Within r²SCAN, Cd2ZnSe2S (#36) is found to have a shear modulus of 20 GPa and a Young's modulus of 53 GPa.
Within r²SCAN+rVV10, La3NiPd (#12) is found to have a shear modulus of 14 GPa and a Young's modulus of 37 GPa.
B20 cobalt monogermanide (#198) was studied in r²SCAN, where its shear modulus equals 84 GPa and its Young's modulus equals 213 GPa.
Within r²SCAN+rVV10, Sr2CdSb2 (#36) is found to have a shear modulus of 21 GPa and a Young's modulus of 52 GPa.